Calculated properties

Ca3Ce2PuP6 [C2/m]
functional: r2SCAN meta-GGA
formation energy relative to the convex hull: 8 meV/atom
atomisation energy per atom: 4.62 eV per atom
ρ: 4.69 g/cm3

hexagonal ULa<sub>3</sub>O<sub>6</sub>Cl<sub>3</sub> [P6<sub>3</sub>/m]
functional: r2SCAN meta-GGA
formation energy relative to the convex hull: 0.0 meV/atom
atomisation energy per atom: 6.39 eV per atom
ρ: 6.38 g/cm3
formation energy per atom including spin-orbit coupling: -3.478 eV per atom